Simulation summary

Calculations on Bi2MnO3F3 [P-1] with r²SCAN+rVV10 (remark: the magnetic order is undecided) yield a M_tot of 4.00 μB per formula unit.
With r²SCAN+rVV10, we obtain for Y2Hf2O7 pyrochlore a M_tot of 0.00 μB per formula unit.
With LDA, we obtain for Tl2FeSe2 [Ibam] (remark: not the ground state) a M_tot of 3.63 μB per formula unit.
With r2SCAN, we obtain for Er2Pt2In [P4/mbm] (remark: another spin order may be lower) a M_tot of 5.82 μB per formula unit.
With HSE06, we obtain for ZnSO4 [P212121] a M_tot of 0.00 μB per formula unit.
With r2SCAN, we obtain for MgMn2Pd3 [P4/mmm] a M_tot of 0.00 μB per formula unit.
With HSE06, we obtain for NaSiBO4 [I-4] a M_tot of 0.00 μB per formula unit.
Calculations on NaLi2Sb [Pmm2] with r2SCAN yield a M_tot of 0.00 μB per formula unit.
With r2SCAN, we obtain for HgInPSe [R3m] a M_tot of 0.00 μB per formula unit.
Calculations on IrCoNiAl [F-43m] with PW91 (remark: another spin order may be lower) yield a M_tot of 2.18 μB per formula unit.
With r²SCAN+rVV10, we obtain for Cs2RbAlCl6 [Fm-3m] a M_tot of 0.00 μB per formula unit.
Calculations on Na2PtC2 [P-3m1] with r2SCAN yield a M_tot of 0.00 μB per formula unit.
With LDA, we obtain for ε-Mn4N a M_tot of 11.08 μB per formula unit.
With r²SCAN+rVV10, we obtain for Hf2ReAg [P4/mmm] a M_tot of 0.00 μB per formula unit.
With HSE06, we obtain for ZnNiGe2O6 [C2/c] a M_tot of 0.00 μB per formula unit.
Calculations on VMoPd4 [Pmmm] with r2SCAN yield a M_tot of 0.00 μB per formula unit.
Calculations on Sc5O6 [C2/m] with r2SCAN yield a M_tot of 0.00 μB per formula unit.
Calculations on NaNb3O8 [P21/c] with r2SCAN yield a M_tot of 0.00 μB per formula unit.
With PBE, we obtain for polar LiOsO3 a M_tot of 0.00 μB per formula unit.
With r²SCAN+rVV10, we obtain for BaGa2GeSe6 [P1] a M_tot of 0.00 μB per formula unit.
With AM05, we obtain for VFeCoSn [F-43m] a M_tot of 1.98 μB per formula unit.
Calculations on V2BS [P63/mmc] with r2SCAN yield a M_tot of 0.00 μB per formula unit.
Calculations on ScGa7Al24N32 [Cm] with r²SCANh yield a M_tot of 0.00 μB per formula unit.
With r2SCAN, we obtain for Hf2Ni2AlSb [I-42d] a M_tot of 0.00 μB per formula unit.
Calculations on Co4Ga3Ge [R-3m] with MVS (remark: other calculations of this phase find no net moment) yield a M_tot of 2.15 μB per formula unit.
With LDA, we obtain for NpOs2 [Fd-3m] a M_tot of 0.00 μB per formula unit.
Calculations on La6ZnSnN2 [Fm-3m] with r2SCAN yield a M_tot of 0.00 μB per formula unit.
With r2SCAN, we obtain for Cu6MgOF11 [P1] a M_tot of 5.00 μB per formula unit.
Calculations on Na5As2H [Cmc21] with r2SCAN yield a M_tot of 0.00 μB per formula unit.
With PBE, we obtain for TiGa3O6 [R3] (remark: another spin order may be lower) a M_tot of 0.95 μB per formula unit.
Calculations on zircon-type TmCrO4 with r²SCAN+U (remark: 4f moments left out) yield a M_tot of 1.00 μB per formula unit.
Calculations on NiCu [P-6m2] with BLYP (remark: doubtful) yield a M_tot of 0.14 μB per formula unit.